Within AMSET without the carriers' screening of phonons (r2SCAN's bands fitted to HSE06's, with spin-orbit coupling), VCoSi (vanadium cobalt silicide) (F-43m, no. 216) (temperature: 300, bands: hse06, carriers: holes, doping: 19) is found to have an AMSET hole drift mobility at room temperature of 100 cm²/(V s), a μ<sub>h</sub> (AMSET, 300 K, second-best axis) of 100 cm²/(V s), a relative contribution of polar optical phonons to hole scattering in the pure crystal at room temperature of 84 %, a polar optical phonon scattering rate of holes in the pure crystal at room temperature of 11.5 per ps, a hole mobility at p = 10¹⁹ cm⁻³ and 300 K (AMSET) of 69 cm²/(V s) and a σ (p = 10¹⁹ cm⁻³, 300 K, AMSET) of 111 S/cm.
Within AMSET without the carriers' screening of phonons (r2SCAN's bands fitted to HSE06's, with spin-orbit coupling), Au<sub>3</sub>TaTe<sub>4</sub> (gold tantalum telluride) (P-43m, no. 215) (temperature: 300, bands: hse06, carriers: holes, doping: 19) is found to have an AMSET hole drift mobility at room temperature of 278 cm²/(V s), a μ<sub>h</sub> (AMSET, 300 K, second-best axis) of 278 cm²/(V s), a relative contribution of polar optical phonons to hole scattering in the pure crystal at room temperature of 94 %, a polar optical phonon scattering rate of holes in the pure crystal at room temperature of 17.3 per ps, a hole mobility at p = 10¹⁹ cm⁻³ and 300 K (AMSET) of 168 cm²/(V s) and a σ (p = 10¹⁹ cm⁻³, 300 K, AMSET) of 268 S/cm.
Within AMSET (r2SCAN's bands fitted to HSE06's, with spin-orbit coupling), 6H-GaP (temperature: 300, bands: hse06, carriers: holes, doping: 19) is found to have an AMSET hole drift mobility at room temperature of 212 cm²/(V s), a μ<sub>h</sub> (AMSET, 300 K, second-best axis) of 235 cm²/(V s), a relative contribution of polar optical phonons to hole scattering in the pure crystal at room temperature of 86 %, a polar optical phonon scattering rate of holes in the pure crystal at room temperature of 10.6 per ps, a hole mobility at p = 10¹⁹ cm⁻³ and 300 K (AMSET) of 100 cm²/(V s) and a σ (p = 10¹⁹ cm⁻³, 300 K, AMSET) of 160 S/cm. In experiments on GaP (F-43m), the hole mobility is 150 cm²/(V s) (298 K).